Simulation summary

When SnTe6Ti in C2/m, No. 12 is calculated with r2SCAN+rVV10, the principal component of the electric field gradient at the titanium site is -3.74 ×10²¹ V/m², the EFG asymmetry parameter η at the Ti site is 0.10, the absolute value of eQV_zz/h at the titanium nucleus is 22.4 MHz, the highest pure quadrupole resonance frequency of titanium is 4.79 MHz, the principal component of the electric field gradient at the tin site is -17.0 ×10²¹ V/m² and the EFG asymmetry parameter η at the Sn site is 0.19. We ran r²SCAN on C3Hf2Sn3Ti4 in C2/c, No. 15 and found that its principal component of the electric field gradient at the hafnium site is 8.31 ×10²¹ V/m², its EFG asymmetry parameter η at the Hf site is 0.16, its absolute value of eQV_zz/h at the hafnium nucleus is 678 MHz and its highest pure quadrupole resonance frequency of hafnium is 145 MHz. When LiPRa in Pnma, No. 62 is calculated with r2SCAN+rVV10, the principal component of the electric field gradient at the lithium site is 0.33 ×10²¹ V/m², the EFG asymmetry parameter η at the Li site is 0.13, the absolute value of eQV_zz/h at the lithium nucleus is 0.315 MHz, the highest pure quadrupole resonance frequency of lithium is 0.158 MHz, the principal component of the electric field gradient at the radium site is 13.4 ×10²¹ V/m² and the EFG asymmetry parameter η at the Ra site is 0.40. We ran r²SCAN on Cu5Mg4Sc in P4/mmm, No. 123 and found that its principal component of the electric field gradient at the scandium site is -0.71 ×10²¹ V/m², its EFG asymmetry parameter η at the Sc site is 0.00, its absolute value of eQV_zz/h at the scandium nucleus is 3.80 MHz and its highest pure quadrupole resonance frequency of scandium is 0.814 MHz. We ran r²SCAN on Mg2ZrNi9 in R-3m and found that its principal component of the electric field gradient at the magnesium site is 0.09 ×10²¹ V/m², its EFG asymmetry parameter η at the Mg site is 0.00, its absolute value of eQV_zz/h at the magnesium nucleus is 0.423 MHz, its highest pure quadrupole resonance frequency of magnesium is 0.127 MHz, its principal component of the electric field gradient at the zirconium site is 8.40 ×10²¹ V/m² and its EFG asymmetry parameter η at the Zr site is 0.00. When AuCsTe in Pmma, No. 51 is calculated with r2SCAN+rVV10, the principal component of the electric field gradient at the cesium site is 5.16 ×10²¹ V/m², the EFG asymmetry parameter η at the Cs site is 0.96, the absolute value of eQV_zz/h at the cesium nucleus is 0.428 MHz, the highest pure quadrupole resonance frequency of cesium is 0.082 MHz, the principal component of the electric field gradient at the tellurium site is -35.9 ×10²¹ V/m² and the EFG asymmetry parameter η at the Te site is 0.48. We ran r²SCAN on Ac2InLi3Pb4 in P-4m2, No. 115 and found that its principal component of the electric field gradient at the actinium site is -8.07 ×10²¹ V/m², its EFG asymmetry parameter η at the Ac site is 0.69, its principal component of the electric field gradient at the indium site is -1.76 ×10²¹ V/m², its EFG asymmetry parameter η at the In site is 0.00, its absolute value of eQV_zz/h at the indium nucleus is 32.8 MHz and its highest pure quadrupole resonance frequency of indium is 5.47 MHz. When Mn8MoRu3 in P3m1, No. 156 is calculated with r²SCAN, the principal component of the electric field gradient at the molybdenum site is -4.15 ×10²¹ V/m², the EFG asymmetry parameter η at the Mo site is 0.58, the absolute value of eQV_zz/h at the molybdenum nucleus is 2.21 MHz and the highest pure quadrupole resonance frequency of molybdenum is 0.626 MHz.